compound  symmetry  functional  result
K2NaInI4  P2/m  r²SCAN+rVV10  electron effective mass me* along the b direction 0.37 m_0; electron m* at 3° relative to the c axis 0.46 m_0; effective electron mass at 3° to the a* axis 3.2 m_0
Cs2Li2Cd2Te3Se  C2  HSE06  computed minimum direct band gap 2.375 eV